DFT results

Formula	Space group	Functional	Result
Zr2AgAuZn4	Amm2	DFT (PBEsol)	unit-cell volume 264.8 Å³; number of formula units Z 2
K3LiBr4	Pm-3m, No. 221	DFT (PBEsol)	unit cell volume 255.8 Å³; number of formula units Z 1; volume per atom 31.98 Å³
Ca2ZnN2	I4/mmm	r2SCAN meta-GGA	conventional cell volume (10 atoms) 159.5 Å³
LaAu	Pm-3m, No. 221	DFT (PBEsol)	cell volume V (Z = 1) 51.19 Å³
OsRuAs4	P2/m, No. 10	PET-MAD-S 1.6 (machine-learned potential)	unit-cell volume (6 atoms) 102.6 Å³
Ag6PO5Br	F-43m, No. 216	r2SCAN meta-GGA	unit cell volume (52 atoms) 853.5 Å³
indium bismuthide	P-6m2, No. 187	r2SCAN meta-GGA	volume of the unit cell (2 atoms) 58.77 Å³
Pd3Al2	I4/mmm, No. 139	vdW-DF-cx	conventional cell volume 142.3 Å³; number of atoms in the cell 10
C8H4MnO4	P2/c	r2SCAN+rVV10	volume of the unit cell (Z = 2) 345.4 Å³
zinc-blende cadmium telluride	F-43m, No. 216	bond-order (force field)	unit cell volume 272.7 Å³; number of formula units Z 4
MnFePdNi5	Amm2	DFT (PBE)	cell volume (16 atoms) 190.4 Å³
8H-zinc sulfide	-	DFT (PBEsol)	volume of the unit cell (Z = 8) 307.8 Å³